{"formula": "NpCrNa₂O₆", "sg": "No. 14", "xc": "r²SCAN", "electronic density of states N(EF) with SO coupling [per eV per atom]": 0.03}
{"formula": "AgPdIrO4", "sg": "Imma", "xc": "r²SCAN", "electronic density of states N(EF) with SO coupling [per eV per atom]": 0.33}
{"formula": "Bi4I", "sg": "C2/m", "xc": "r²SCAN+rVV10", "electronic density of states N(EF) with SO coupling [per eV per atom]": 0.32}
{"formula": "IrNi₄V", "sg": "No. 63", "xc": "r²SCAN", "electronic density of states N(EF) with SO coupling [per eV per atom]": 0.73, "cohesive energy per atom with spin-orbit coupling (SOC) [eV atom⁻¹]": 5.03}
{"formula": "Au₇Mg₁₂Ca₂", "sg": "No. 174", "xc": "r²SCAN", "electronic density of states N(EF) with SO coupling [per eV per atom]": 0.40}
{"formula": "Pt₅Ni₅Fe₂", "sg": "No. 12", "xc": "r²SCAN", "electronic density of states N(EF) with SO coupling [per eV per atom]": 0.75, "cohesive energy per atom with spin-orbit coupling (SOC) [eV atom⁻¹]": 4.99}
{"formula": "NiPt5", "sg": "Cmmm", "xc": "r²SCAN", "electronic density of states N(EF) with SO coupling [per eV per atom]": 1.34, "cohesive energy per atom with spin-orbit coupling (SOC) [eV atom⁻¹]": 5.10}
{"formula": "Sb₃Te", "sg": "No. 166", "xc": "r²SCAN+rVV10", "electronic density of states N(EF) with SO coupling [per eV per atom]": 0.55}
{"formula": "Au₉AgMn₂", "sg": "No. 123", "xc": "r²SCAN", "electronic density of states N(EF) with SO coupling [per eV per atom]": 0.36}
{"formula": "Ir₅Rh₃Fe₂", "sg": "No. 12", "xc": "r²SCAN", "electronic density of states N(EF) with SO coupling [per eV per atom]": 0.83, "cohesive energy per atom with spin-orbit coupling (SOC) [eV atom⁻¹]": 5.78}
{"formula": "Sn₄In₃AgSr₂", "sg": "No. 115", "xc": "r²SCAN", "electronic density of states N(EF) with SO coupling [per eV per atom]": 0.28}
{"formula": "RuUAsO", "sg": "No. 129", "xc": "r²SCAN", "electronic density of states N(EF) with SO coupling [per eV per atom]": 0.43}
{"formula": "CrReO4", "sg": "C2/m", "xc": "r²SCAN+U", "electronic density of states N(EF) with SO coupling [per eV per atom]": 0.08}
{"formula": "Sc3PTe2", "sg": "C2/c", "xc": "r²SCAN", "electronic density of states N(EF) with SO coupling [per eV per atom]": 0.60}
{"formula": "Pt₅YAs", "sg": "No. 123", "xc": "r²SCAN", "electronic density of states N(EF) with SO coupling [per eV per atom]": 0.24}
{"formula": "Sc2BiAs", "sg": "R-3m", "xc": "r²SCAN", "electronic density of states N(EF) with SO coupling [per eV per atom]": 0.21}
{"formula": "Ir₇Sc", "sg": "No. 225", "xc": "r²SCAN", "electronic density of states N(EF) with SO coupling [per eV per atom]": 0.63, "cohesive energy per atom with spin-orbit coupling (SOC) [eV atom⁻¹]": 6.48}
{"formula": "Sn₂Ru₃Sc", "sg": "No. 164", "xc": "r²SCAN", "electronic density of states N(EF) with SO coupling [per eV per atom]": 0.30}
{"formula": "AlAu₃Y", "sg": "No. 11", "xc": "r²SCAN", "electronic density of states N(EF) with SO coupling [per eV per atom]": 0.34}
{"formula": "GaIr₂BaB", "sg": "No. 107", "xc": "r²SCAN", "electronic density of states N(EF) with SO coupling [per eV per atom]": 0.13}
{"formula": "SnV₃C", "sg": "No. 63", "xc": "r²SCAN", "electronic density of states N(EF) with SO coupling [per eV per atom]": 0.39}
{"formula": "SnPt₆Zr", "sg": "No. 123", "xc": "r²SCAN", "electronic density of states N(EF) with SO coupling [per eV per atom]": 0.21}
{"formula": "Zn₄Pd₂Hf₃", "sg": "No. 12", "xc": "r²SCAN", "electronic density of states N(EF) with SO coupling [per eV per atom]": 0.50}
{"formula": "Pt₉WMg₂", "sg": "No. 123", "xc": "r²SCAN", "electronic density of states N(EF) with SO coupling [per eV per atom]": 0.63, "cohesive energy per atom with spin-orbit coupling (SOC) [eV atom⁻¹]": 5.29}
{"formula": "GaIr₂Ca₈", "sg": "No. 12", "xc": "r²SCAN", "electronic density of states N(EF) with SO coupling [per eV per atom]": 0.80}
{"formula": "NiIr2", "sg": "I4/mmm", "xc": "r²SCAN", "electronic density of states N(EF) with SO coupling [per eV per atom]": 0.97, "cohesive energy per atom with spin-orbit coupling (SOC) [eV atom⁻¹]": 5.75}
{"formula": "Ga₂Hf", "sg": "No. 65", "xc": "r²SCAN", "electronic density of states N(EF) with SO coupling [per eV per atom]": 0.28}
{"formula": "In₃Au₂AgY₂Sr", "sg": "No. 38", "xc": "r²SCAN", "electronic density of states N(EF) with SO coupling [per eV per atom]": 0.41}
{"formula": "SrMgAg2Sn2", "sg": "P-3m1", "xc": "r²SCAN", "electronic density of states N(EF) with SO coupling [per eV per atom]": 0.41}
{"formula": "In₂Au₁₅Sr₂", "sg": "No. 166", "xc": "r²SCAN", "electronic density of states N(EF) with SO coupling [per eV per atom]": 0.38}
{"formula": "Ga₃ZnAu₄Sr₂", "sg": "No. 115", "xc": "r²SCAN", "electronic density of states N(EF) with SO coupling [per eV per atom]": 0.49}
{"formula": "YTe₅", "sg": "No. 63", "xc": "r²SCAN+rVV10", "electronic density of states N(EF) with SO coupling [per eV per atom]": 0.29}